DFT results

At the DFT (r2SCAN) level, a NaAlP₂S₆(110) slab (Fdd2, orthorhombic) (top layer 2 S (out of 6 S), then 4 S (out of 6 S) and P) shows an occupied surface-state energy relative to the VBM of 0.88 eV and a tensile surface stress τ averaged over in-plane directions of 0.2 N/m.
At the DFT (r2SCAN) level, Sm4N2S3 (C2/m) shows an rms vibrational amplitude of Sm in the a direction at 298 K of 0.076 Å, an rms vibrational amplitude of Sm in the b direction at 298 K of 0.070 Å, an rms thermal displacement of Sm atoms parallel to c at 298 K of 0.074 Å, an rms vibrational amplitude of N in the a direction at 298 K of 0.088 Å, an rms vibrational amplitude of N in the b direction at 298 K of 0.077 Å and an rms thermal displacement of N atoms parallel to c at 298 K of 0.083 Å.
According to r2SCAN + SOC, ordered PbTe₀.₅S₀.₅ (R-3m, rhombohedral) has a spin splitting of the valence band of 0.00 meV, a valence-band spin-splitting strength α_v of 0.00 eV Å, a spin splitting Δ_CB of 0.00 meV and a k-linear conduction-band spin-splitting coefficient of 0.00 eV Å.
At the DFT (r2SCAN) level, ZrNbGa₄ (C2/m, monoclinic) shows an enthalpy of formation of -0.48 eV per atom.
At the r2SCAN with HSE06 band edges level, Mn on Mg's site in Sr2MgWO6 (I4/m) (in the growth that favours it most) (remark: further charges may be stable) shows a defect formation energy at the valence band maximum (q = +2) of -5.67 eV, a defect formation energy at the valence band maximum (q = +1) of -2.96 eV, a defect formation energy at the valence band maximum (q = 0) of 0.02 eV and a defect formation energy at the valence band maximum (q = -1) of 5.37 eV.
According to r2SCAN+rVV10, La₃GdO (Pm-3m, cubic) has a net magnetic moment μ of 0.00 μB per atom.
At the hybrid DFT (HSE06) level, a randomly substituted solid solution of Cu₂ZnGe₀.₁₂₅Sn₀.₈₇₅S₄ (I-42m, tetragonal) shows an energy gap to the conduction band edge at the zone-boundary point k = (0.5, 0.5, 0) of 1.60 eV.
According to DFT (r2SCAN), Sr3RuSb3 (P1) has an enthalpy of formation of -0.93 eV per atom.
At the DFT (r2SCAN) level, Mn2Pd9Cu (P4/mmm) shows a cell volume per atom of 14.6 Å3/atom.
According to DFT (r2SCAN), Y₂Ni₂Ge (C2/c, monoclinic) has a zz component of the Y electric-field-gradient tensor in its principal axis system of 6.06 ×10²¹ V/m², a η_Q(Y) of 0.59, a zz component of the Ni electric-field-gradient tensor in its principal axis system of 5.00 ×10²¹ V/m², a η_Q(Ni) of 0.30, a magnitude of the Ni quadrupole coupling constant of 19.6 MHz and a highest NQR transition frequency for Ni of 9.95 MHz.
At the DFT (r2SCAN) level, FeCo₆Ni (Amm2, orthorhombic) shows a N(E_F) of 0.79 per eV per atom.
According to DFT (r2SCAN), CeAu₄Cd₂ (I4/mmm, tetragonal) has a N(E_F) of 0.44 per eV per atom.
According to DFT (r2SCAN), Y₂Pd₃ (Immm, orthorhombic) has an unscreened intraband plasma energy of 4.33 eV, a minimum unscreened ħω_p over polarizations of 4.15 eV, a lowest plasmon frequency of 10.42 eV, a localised surface plasmon Q factor (−ε_1/ε_2) for 633 nm light of 0.02, an absorptance averaged over the solar spectrum in the opaque limit of 46 % and a daylight transmission at 10 nm thickness of 34 %.
At the DFT (r2SCAN) level, ReOs₃Si₄ (R3, rhombohedral) shows a cell volume per atom of 13.4 Å3/atom.
At the DFT (r2SCAN) level, Rb₂Ni₃S₄ (P6₃/mmc, hexagonal) shows a Ni–S nearest-neighbor distance of 2.20 Å and a Rb–S nearest-neighbor distance of 3.44 Å.
According to DFT (r2SCAN), TbFe₂B₂ (I4/mmm, tetragonal) has a λ at the reflectance dip of 520 nm and a dip reflectivity R_dip of 39 %.